DFT results

Experimentally, CrCaF5 (C2/c) has a Curie-Weiss temperature of -28 K (powder, magnetic susceptibility). HSE06 fit to orders predicts that CrCaF$_5$ (space group #15) (transition: Néel) has a θ$_{CW}$ (HSE06, fit to magnetic configurations) of -10 K.